First-principles data

SnIrCa4 in C2/c, monoclinic | DFT (r2SCAN) | crystal density: 4.39 g/cc
YPb3–ZnO(10-10) interface | DFT (r2SCAN) | interfacial energy γ: -2.47 J/m2
CoFe6Ge in P4/mmm, tetragonal | DFT (r2SCAN) | maximum magnetic moment on an individual atom: 2.79 Bohr magnetons | saturation magnetisation μ_0M_s: 2.18 T | absolute DOS spin polarization at E_F: 43 % | lowest energy among non-FM spin configurations, referenced to FM: 74 meV per magnetic atom
AlCuZr in Imma, orthorhombic, +3% uniaxial strain along [010] | DFT-PBEsol | N(E) within ~0.2 eV of E_F: 1.141 states/eV per atom | energy difference ΔE with respect to the unstrained lattice: 8.763 meV per atom | σ (uniaxial, tension positive): 5.753 GPa
La3As2Te in P-3m1, trigonal | r2SCAN+rVV10 | 450 nm reflectance: 32 % | 550 nm reflectance: 30 % | 633 nm reflectance: 29 % | 650 nm reflectance: 28 %
Cu4YP3 in P4/mmm, tetragonal | DFT (r2SCAN) | minimum P–P interatomic distance: 2.23 Å | Cu–P nearest-neighbor distance: 2.35 Å | Y–P nearest-neighbor distance: 3.01 Å
CuAg2PSe4(001) slab in I-4, tetragonal, terminated by Cu (out of AgCu), with 2 Se beneath, from the bulk band edges | DFT (r2SCAN) | conduction band minimum below the vacuum level: 4.52 eV
AmAl2EuO6 in Imm2, orthorhombic | DFT (r2SCAN) | calculated band gap E_g of the nonmetallic spin channel: 4.11 eV